According to r²SCAN, ScIrS (space group F-43m) has a conventional cell volume of 211.6 Å³ and a number of atoms in the cell of 12. According to r²SCAN, MgPb3 (space group P-6m2) has a conventional cell volume (Z = 1) of 115.5 Å³ and a volume per atom of 28.88 Å³. According to HSE06+D3, PdZrCl6 (space group P-1) has a conventional cell volume of 195.6 Å³, a number of atoms in the cell of 8 and a volume per atom of 24.45 Å³. At the r2SCAN+rVV10 level, C7H13ClOPdS (space group P-1) shows a unit cell volume of 448.8 Å³, a number of atoms in the cell of 48 and a volume per atom of 9.350 Å³. At the r2SCAN+rVV10 level, TiS3 (space group Cmcm) shows a unit cell volume of 301.6 Å³ and a number of atoms in the cell of 16. At the MACE-MPA-0 (machine-learned potential) level, NbCrAlC (space group P6_3mc) shows a volume of the conventional unit cell of 103.9 Å³, a number of formula units Z of 2 and a volume per atom of 12.99 Å³. According to TPSS, EuGe2-type CaSi2 (space group P-3m1) has a volume of the unit cell (Z = 1) of 64.37 Å³. At the optB88-vdW level, MnGeO3 (space group Pbca) shows a conventional cell volume (Z = 16) of 991.2 Å³.